DFT results

r2SCAN predicts that Sr5In3 (I4/mcm) has a volume of the unit cell (Z = 4) of 1273 Å³. r2SCAN predicts that potassium alanate (P4/mmm) has a volume of the unit cell of 70.80 Å³, a number of atoms in the cell of 6 and a volume per atom of 11.80 Å³. PBE0 predicts that PoO2 (Fm-3m) has a volume of the unit cell of 159.6 Å³, a number of formula units Z of 4 and a volume per atom of 13.30 Å³. PBEsol predicts that Ga7AlN5As3 (P3m1) has a volume of the unit cell of 239.7 Å³ and a number of formula units Z of 1. BEEF-vdW predicts that hcp tin (P63/mmc) has a volume of the unit cell of 57.10 Å³, a number of atoms in the cell of 2 and a volume per atom of 28.55 Å³. r2SCAN gives lutetium scandium hafnium oxide (Lu2Sc2Hf3O12) (P-1) a volume of the unit cell of 230.8 Å³ and a number of atoms in the cell of 19. r²SCANh gives barium samarium indium telluride (Ba2SmInTe5) (Cmc21) a volume of the unit cell of 1351 Å³, a number of atoms in the cell of 36 and a volume per atom of 37.53 Å³. MACE-MPA-0+D3(BJ) (machine-learned potential) gives CaSr3K2Rb2P4 (Fmm2) a volume of the unit cell of 1601 Å³, a number of formula units Z of 4 and a volume per atom of 33.36 Å³. r2SCAN gives Hg3Mg2S4Se (I-4m2) a volume of the unit cell of 507.8 Å³ and a number of formula units Z of 2. MACE-MPA-0+D3(BJ) (machine-learned potential) predicts that TiSiN2O (Cc) (remark: doubtful: it relaxed to a cell whose proportions differ from the given one's by over 8%) has a volume of the unit cell (20 atoms) of 267.7 Å³. r2SCAN gives niobium vanadium iron antimonide (Nb3VFe4Sb4) (P-43m) a volume of the unit cell (12 atoms) of 204.0 Å³. r2SCAN gives FeO(SO4) (C2/c) a volume of the unit cell of 323.4 Å³ and a number of formula units Z of 4. MACE-MPA-0 (machine-learned potential) predicts that Nb6CN2 (P-31m) has a volume of the unit cell (9 atoms) of 124.7 Å³. r2SCAN predicts that IrScLaSrSiO3 (P4/nmm) has a volume of the unit cell (Z = 2) of 256.3 Å³. r2SCAN gives Sc3Rh4Hg (R-3m) a volume of the unit cell (hexagonal axes, 24 atoms) of 394.3 Å³ and a volume per atom of 16.43 Å³. SevenNet-0+D3(BJ) (machine-learned potential) gives TaSr4SbN2O6 (Amm2) a volume of the unit cell (28 atoms) of 416.5 Å³. r2SCAN predicts that V2NiPt6 (Fmmm) has a volume of the unit cell of 514.8 Å³, a number of atoms in the cell of 36 and a volume per atom of 14.30 Å³. r²SCAN+U predicts that copper tungsten oxide (Cu2WO4) (Cmc21) has a volume of the unit cell of 366.0 Å³, a number of formula units Z of 4 and a volume per atom of 13.07 Å³. r²SCAN+rVV10 gives Mo3S5Te (P31m) a volume of the unit cell of 179.0 Å³ and a number of formula units Z of 1. r²SCAN+SOC predicts that calcium indium lead bromide (CaIn2PbBr6) (R3) has a volume of the unit cell (hexagonal axes, 30 atoms) of 1107 Å³. r²SCAN+rVV10 predicts that Cs2LiNbS4 (P-1) has a volume of the unit cell (16 atoms) of 486.1 Å³. r2SCAN predicts that TeMoO6 (P4/mbm) has a volume of the unit cell (16 atoms) of 205.3 Å³. r²SCANh gives rubidium strontium tin antimonide (RbSr10SnSb9) (Iba2) a volume of the unit cell of 2949 Å³ and a number of formula units Z of 4. r2SCAN predicts that the Pd-Pt-Be compound PdPtBe4 (Pmn21) has a volume of the unit cell of 123.7 Å³ and a number of formula units Z of 2.